At the r²SCAN shifted to the HSE06 gap level, monoclinic cesium rhodium sulfide CsRh5S8 (C2/m) shows a computed offset of the absorption onset above the band gap of 0.35 eV, a direct absorption onset at α = 10 μm⁻¹ of 1.85 eV, a direct contribution to the absorption coefficient at 589 nm of 21 per μm and an ideal solar conversion efficiency of a 0.5 micron thick PV cell without phonon-assisted absorption of 21.2 %.
At the r²SCAN+rVV10 shifted to the HSE06 gap level, monoclinic potassium tin sulfide K2Sn2S5 (C2/c) shows a computed offset of the absorption onset above the band gap of 0.24 eV, a direct absorption onset at α = 10 μm⁻¹ of 3.08 eV, a direct contribution to the absorption coefficient at 589 nm of 0.00 per μm and an ideal solar conversion efficiency of a 0.5 micron thick PV cell without phonon-assisted absorption of 8.6 %.